crystal & space group & system & method & remark & result \\
\hline
Ga₃Ni₄Mn & P4/mmm, no. 123 & - & r²SCAN & - & average energy of a set of vacancies 0.34 eV \\
RuRhSn4 & I4/mcm & 99Ru Mössbauer spectrum & r²SCAN & - & δ(Ru) relative to metallic Ru -0.63 mm/s; electric quadrupole interaction parameter eQV_zz for ruthenium 0.16 mm/s; main component Vzz of the EFG tensor at Ru 2.07 ×10²¹ V/m²; quadrupole asymmetry parameter for ruthenium 0.00 \\
CaSrSb & I4/mmm, no. 139 & at 4 GPa & MACE-MPA-0+D3(BJ) (machine-learned potential) & - & lowest Γ-point phonon frequency excluding acoustic modes (imaginary reported as negative) 63.00 cm^-1 \\
CsSrNbO4 & P21/m & - & r²SCAN & - & nearest-neighbour Nb–O distance 1.83 Å; nearest-neighbour Sr–O distance 2.46 Å; nearest-neighbour Cs–O distance 2.93 Å \\
Be₂CsH₅ & P4₁32, no. 213 & - & r²SCAN & - & convex hull distance ΔE_hull 0.0 meV per atom; cohesive energy of the solid 2.75 eV atom⁻¹; mass per unit volume 2.59 g cm⁻³ \\
Pt₄NiLa & P6/mmm, no. 191 & - & r²SCAN & metallic, and in good metals electrons carry most of the heat & Pugh ratio (K/G) 2.42; longitudinal wave speed cL 4.33 km/s; transverse sound velocity 2.24 km/s; average sound velocity 2.51 km/s; θD 286 K; κL,min 0.72 W m-1 K-1 \\
Sn₂Ni₃Cu₃ & Pm, no. 6 & (010)-plane biaxial strain: +2.4% & r²SCAN-L & - & DOS within ~0.2 eV of EF 0.513 states/eV per atom \\
HfSrTeO₆ & P-31c, no. 163 & mobile electrons & r²SCAN + SOC & - & maximum power factor divided by relaxation time at 300 K with a Seebeck coefficient magnitude of at least 100 μV/K 4.0 ×10¹⁰ W/(m K² s) \\
BaSrHf2O6 & I-42m & electrons & HSE06 + SOC & - & Seebeck coefficient at 600 K and a carrier concentration of 1e+18 cm⁻³ -591 uV/K; Seebeck coefficient at 600 K and a carrier concentration of 1e+19 cm⁻³ -394 uV/K; Seebeck coefficient at 600 K and a carrier concentration of 1e+20 cm⁻³ -211 uV/K; Seebeck coefficient at 600 K and a carrier concentration of 1e+21 cm⁻³ -85 uV/K \\
Nb₂FeCa₃O₉ & P-3m1, no. 164 & - & PBEsol+SOC & - & DOS within ~0.4 eV of EF 0.163 states/eV per atom; maximum local spin moment 3.665 μ_B; maximum magnitude of the site-projected orbital moment 0.056 μ_B \\
V3Mo5 & P4/mmm & - & PET-OMat-S (machine-learned potential) & - & lowest Γ-point phonon frequency excluding acoustic modes (imaginary reported as negative) 65.21 cm^-1 \\
MoNb₂Hf & P4/mmm, no. 123 & - & PET-MAD-S 1.6 (machine-learned potential) & - & formation energy -0.07 eV atom⁻¹ \\
Ag₂Ba₄O & I4/mmm, no. 139 & - & r²SCAN & - & plasma energy 2.32 eV; square root of the mean-square Fermi velocity 3.18 ×10⁵ m/s; ρ0λ product 30.9 ×10⁻¹⁶ Ω m²; minimum plasma frequency 1.74 eV; maximum Drude plasma frequency 2.57 eV; best-axis ρλ 25.8 ×10⁻¹⁶ Ω m² \\
Ti₂Hf₂Te₃Se₃ & Pm, no. 6 & superlattice with 1/1 periodicity & SevenNet-l3i5 (machine-learned potential) & - & elastic Debye temperature θD 190.7 K \\
IrNbBa₂O₆ & Fm-3m, no. 225 & - & r²SCAN & without LO-TO splitting & maximum zone-center phonon frequency (no LO-TO splitting) 780 cm^-1 \\
ZnGa4Al4 & I4/mmm & - & r²SCAN & - & interband ε2 at 3 eV 5.3; interband ε2 at 5 eV 1.0 \\